Calculated properties

| crystal | space group | functional | result |
|---|---|---|---|
| Ca1 Si2 | P4332 | PET-OMAD-S (machine-learned potential) | unit cell volume (Z = 4) 252.8 Å³ |
| Co1 Ru1 Si2 Sr2 | P-4m2 | r²SCAN-L | unit cell volume (6 atoms) 144.4 Å³; volume per atom 24.07 Å³ |
| Al3 Dy2 Ge4 | Cmce | r2SCAN meta-GGA | unit cell volume (36 atoms) 687.6 Å³; volume per atom 19.10 Å³ |
| Al1 Au1 Cu1 In1 Te4 | I-4 | r2SCAN meta-GGA | unit cell volume 481.3 Å³; number of formula units Z 2; volume per atom 30.08 Å³ |
| TiSn2Se6 | C2/m | rev-vdW-DF2 | unit cell volume (Z = 2) 446.6 Å³ |
| Al1 La1 Pt2 Si1 | P4/nmm | MACE-MPA-0 (machine-learned potential) | unit cell volume 192.3 Å³; number of atoms in the cell 10 |
| Ca1 Pd2 Sn1 | R-3m | PET-OMat-S (machine-learned potential) | unit cell volume (hexagonal axes) 258.4 Å³; number of formula units Z 3 |
| C2 Cr1 Nb1 | Pmm2 | optB86b-vdW | unit cell volume 40.06 Å³; number of formula units Z 1 |
| Au5 Pd1 Sc4 | P4/mmm | r2SCAN meta-GGA | unit cell volume 185.2 Å³; number of formula units Z 1 |
| Ga1 Sc2 Sn1 | P21/m | r2SCAN meta-GGA | unit cell volume (Z = 2) 174.6 Å³ |
| S1 Te3 Tl2 Y2 | Cm | DFT (PBEsol) | unit cell volume (16 atoms) 494.1 Å³ |
| B1 In1 S4 Sr1 | I222 | HSEsol | unit cell volume (Z = 2) 310.7 Å³; volume per atom 22.19 Å³ |
| O4 Po1 Pt1 | P21212 | r²SCAN+rVV10 | unit cell volume 154.2 Å³; number of formula units Z 2 |
| Cd2 Ge1 Te4 | I-4 | SevenNet-l3i5 (machine-learned potential) | unit cell volume (Z = 2) 486.0 Å³ |
| TaNbC2 | R-3m | r2SCAN meta-GGA | unit cell volume (hexagonal axes) 134.2 Å³; number of formula units Z 3; volume per atom 11.19 Å³ |
| K1 Sb1 Te2 | P4mm | PET-OMat-S+D3(BJ) (machine-learned potential) | unit cell volume (4 atoms) 150.8 Å³ |
| orthorhombic CdSnO3 | - | DFT (PBEsol) | unit cell volume 241.5 Å³; number of formula units Z 4 |
| MgCdSi2P4 | I-4 | HSEsol | unit cell volume (16 atoms) 329.6 Å³ |
| Ba2 Cl6 Ru1 | Fm-3m | r²SCAN+rVV10 | unit cell volume 868.0 Å³; number of formula units Z 4; volume per atom 24.11 Å³ |
| Al4 Cu1 Pt1 | I422 | DFT (PBEsol) | unit cell volume 183.9 Å³; number of atoms in the cell 12 |
| rock-salt LaP | - | DFT (PBE) | unit cell volume 221.8 Å³; number of atoms in the cell 8; volume per atom 27.72 Å³ |
| K1 Na2 O4 V1 | I-42m | r2SCAN meta-GGA | unit cell volume (16 atoms) 238.7 Å³; volume per atom 14.92 Å³ |
| B1 P1 | P42/mnm | DFT (PBEsol) | unit cell volume 97.62 Å³; number of atoms in the cell 8; volume per atom 12.20 Å³ |
| Mo4 S3 Se5 | Cm | GFN1-xTB (tight binding) | unit cell volume 460.7 Å³; number of atoms in the cell 24; volume per atom 19.20 Å³ |
| Ba1 Cu1 Ge3 | I4mm | r²SCAN+SOC | unit cell volume (Z = 2) 211.9 Å³ |
| In1 Mo3 Se3 | P63/m | r²SCAN+rVV10 | unit cell volume 307.0 Å³; number of atoms in the cell 14 |
| Ba2 Se6 Ti1 Zr1 | Pmm2 | DFT (PBE) | unit cell volume 280.8 Å³; number of formula units Z 1 |
| As1 Pd2 Te1 | P21/c | r2SCAN meta-GGA | unit cell volume 315.5 Å³; number of formula units Z 4 |
| Bi1 S4 Sc6 | Cmcm | r2SCAN meta-GGA | unit cell volume (44 atoms) 866.4 Å³ |
| Cd1 In4 O8 Zn1 | F-43m | MACE-MPA-0 (machine-learned potential) | unit cell volume (56 atoms) 776.1 Å³ |
| Ga1 Ge1 Mn1 | I4/mmm | SevenNet-0 (machine-learned potential) | unit cell volume 185.2 Å³; number of formula units Z 4 |
| AgAsS | Pnma | DFT (PBE) | unit cell volume (12 atoms) 290.4 Å³; volume per atom 24.20 Å³ |